Computed values

Task: estimate the r²SCAN result for Y2NbNi9 in P4/mmm, no. 123.
Answer: ρλ along the worst axis 34.8 ×10⁻¹⁶ Ω m²

Q: What does r²SCAN give for Rh4Pt4In in I4/mmm, no. 139?
A: The ρλ along the worst axis is 7.40 ×10⁻¹⁶ Ω m² and the degree of transport spin polarisation is 20 %.

Task: estimate the r²SCAN result for Ce2C2Cl in C2/c, no. 15.
Answer: ρλ along the worst axis 626 ×10⁻¹⁶ Ω m²

Q: What does r²SCAN give for ScNi3Al2 in P6/mmm, no. 191?
A: The ρλ along the worst axis is 19.1 ×10⁻¹⁶ Ω m².

Task: estimate the r²SCAN result for ScTi5Zn6 in C2/m.
Answer: ρλ along the worst axis 42.5 ×10⁻¹⁶ Ω m²

Task: estimate the r²SCAN result for CrFeAs4 in P2/m, no. 10.
Answer: ρλ along the worst axis 114 ×10⁻¹⁶ Ω m²

Task: estimate the r²SCAN result for Th2Fe2In in Cmmm, no. 65.
Answer: ρλ along the worst axis 29.4 ×10⁻¹⁶ Ω m²

Task: estimate the r²SCAN result for Mg7Ag in I4/mmm.
Answer: ρλ along the worst axis 9.68 ×10⁻¹⁶ Ω m²

Q: What does r²SCAN give for CuSnAs2 in Pmn21?
A: The ρλ along the worst axis is 31.5 ×10⁻¹⁶ Ω m².

Task: estimate the r2SCAN+U result for Sr3CeTi4O12 in Pm, no. 6.
Answer: ρλ along the worst axis 43.4 ×10⁻¹⁶ Ω m² and degree of transport spin polarisation 100 %

Task: estimate the r²SCAN result for Sc2MnGe2 in P4/mbm.
Answer: ρλ along the worst axis 25.3 ×10⁻¹⁶ Ω m²

Task: estimate the r²SCAN result for In3Ga3Sn in P63/m, no. 176.
Answer: ρλ along the worst axis 10.4 ×10⁻¹⁶ Ω m²

Q: What does r²SCAN give for La2IrAg in P21/m, no. 11?
A: The ρλ along the worst axis is 24.4 ×10⁻¹⁶ Ω m².

Task: estimate the r²SCAN result for CoPt5Sb in P4/mmm.
Answer: ρλ along the worst axis 17.4 ×10⁻¹⁶ Ω m²

Task: estimate the r2SCAN+U result for rutile chromium dioxide in P42/mnm, no. 136.
Answer: ρλ along the worst axis 48.6 ×10⁻¹⁶ Ω m² and degree of transport spin polarisation 100 %

Task: estimate the r²SCAN result for Ca6Mg3Ag in P21/m, no. 11.
Answer: ρλ along the worst axis 26.4 ×10⁻¹⁶ Ω m²

Q: What does r2SCAN+rVV10 give for protactinium diantimonide in P4/nmm, no. 129?
A: The ρλ along the worst axis is 116 ×10⁻¹⁶ Ω m².

Task: estimate the r²SCAN result for SrMo2Ge2C in P4/mmm, no. 123.
Answer: ρλ along the worst axis 59.3 ×10⁻¹⁶ Ω m²

Q: What does r²SCAN give for Ni3VTe2S2 in Cmm2, no. 35?
A: The ρλ along the worst axis is 39.4 ×10⁻¹⁶ Ω m² and the degree of transport spin polarisation is 6 %.

Task: estimate the r²SCAN result for Co2GeP in P21/c, no. 14.
Answer: ρλ along the worst axis 79.1 ×10⁻¹⁶ Ω m²

Task: estimate the r²SCAN result for V2RuRh in Amm2, no. 38.
Answer: ρλ along the worst axis 19.1 ×10⁻¹⁶ Ω m² and degree of transport spin polarisation 1 %

Q: What does r²SCAN give for Co3Ni in Pmm2?
A: The ρλ along the worst axis is 9.41 ×10⁻¹⁶ Ω m² and the degree of transport spin polarisation is 61 %.

Q: What does r²SCAN give for Y2W3Si4 in P21/c, no. 14?
A: The ρλ along the worst axis is 67.2 ×10⁻¹⁶ Ω m².

Task: estimate the r²SCAN result for NbRhIn in Immm, no. 71.
Answer: ρλ along the worst axis 21.8 ×10⁻¹⁶ Ω m²